First-principles data

Task: estimate the HSE result for a substitutional copper impurity at the iron site (CuFe) in FeCo₂ (P3̄m1, #164) (1 of 12 replaced).
Answer: largest spin moment on one atom 3.342 μB